formula	space group	theory	result
Ga2TeSe	R3m, no. 160	PET-OMat-S+D3(BJ) (machine-learned potential)	cell volume V (hexagonal axes) 323.8 Å³; number of formula units Z 3; volume per atom 26.99 Å³
Au2CuAgIn8	I4/mmm, no. 139	r2SCAN+SOC	cell volume 548.1 Å³; number of atoms in the cell 24
Ru2As3Bi	Pm, no. 6	DFT (PBEsol)	unit cell volume 109.6 Å³; number of atoms in the cell 6; volume per atom 18.27 Å³
Be8Ta3Ti	Fmmm, no. 69	HSE06 hybrid DFT	unit cell volume 542.4 Å³; number of atoms in the cell 48
K2NiF6	Fm-3m, no. 225	DFT (PBEsol)	cell volume V (Z = 4) 527.3 Å³
Rb5As2I2	Cmce, no. 64	r2SCAN+rVV10	cell volume V (Z = 4) 1471 Å³
Sc5Sb4S	I4/mmm, no. 139	PET-OMat-S (machine-learned potential)	cell volume 481.9 Å³; number of formula units Z 2
AlYCu2	Fm-3m, no. 225	PET-OMAD-S (machine-learned potential)	unit cell volume (16 atoms) 259.2 Å³
LiSrSb	P4/nmm, no. 129	DFT-LDA	unit cell volume 154.7 Å³; number of formula units Z 2; volume per atom 25.78 Å³
Ti4AuIn3	P4/mmm, no. 123	WC	cell volume (Z = 1) 144.7 Å³; volume per atom 18.09 Å³
Pd4Pt4Ag	I4/mmm	r2SCAN meta-GGA	unit cell volume 275.0 Å³; number of formula units Z 2
BiScV2O8	P-3m1, no. 164	r2SCAN meta-GGA	cell volume (12 atoms) 176.5 Å³; volume per atom 14.71 Å³
Zn3PbSe4	Pm-3m, no. 221	r2SCAN+SOC	cell volume 172.5 Å³; number of formula units Z 1
Re4Si7	Cm, no. 8	HSE06+D3	unit cell volume 576.4 Å³; number of formula units Z 4
h-BN	P63/mmc	r2SCAN+rVV10	cell volume 35.32 Å³; number of atoms in the cell 4
SrLa3Al7Si	R3m, no. 160	r2SCAN meta-GGA	unit-cell volume (hexagonal axes) 798.8 Å³; number of atoms in the cell 36; volume per atom 22.19 Å³